Simulation summary

crystal  symmetry  theory  unit-cell volume (Z = 4) [Å³]
As₂MgSi  Pna2₁  DFT-PBE  385.9